DFT results

Formula & Symmetry & Method & Result \\
\hline
Nb2Co2AlBi & I-42d & DFT (r2SCAN) & rms vibrational amplitude of bismuth in the c direction at 298 K 0.064 angstrom; 298 K rms displacement ⟨u_⊥c²⟩^(1/2) of bismuth atoms 0.060 angstrom \\
Mg2MnSnO6 & R3 & r2SCAN+U & rms vibrational amplitude of oxygen in the c direction at 298 K 0.070 angstrom; 298 K rms displacement ⟨u_⊥c²⟩^(1/2) of oxygen atoms 0.066 angstrom \\
HfTaVO6 & P42nm, no. 102 & r2SCAN+U & rms vibrational amplitude of oxygen in the c direction at 298 K 0.072 angstrom; 298 K rms displacement ⟨u_⊥c²⟩^(1/2) of oxygen atoms 0.078 angstrom \\
Na5MnO4 & Pmn21, no. 31 & r2SCAN+U & RMS atomic displacement (O, a axis, 298 K) 0.098 angstrom; root-mean-square displacement of oxygen atoms along b at 298 K 0.099 angstrom; rms vibrational amplitude of oxygen in the c direction at 298 K 0.103 angstrom \\
orthorhombic CuNb2O6 & - & DFT (r2SCAN) & RMS atomic displacement (O, a axis, 298 K) 0.079 angstrom; root-mean-square displacement of oxygen atoms along b at 298 K 0.077 angstrom; rms vibrational amplitude of oxygen in the c direction at 298 K 0.082 angstrom \\